DFT results

| Crystal | Symmetry | Theory | Theoretical band gap Eg [eV] |
|---|---|---|---|
| AgZr4InC2 | P-6m2 | HSE06 | 0.00 |